Computed values

NaCdSb (space group Pnma), temperature: 600, doping: 20 by r²SCAN => two-signed Seebeck coefficient at 600 K 209 μV/K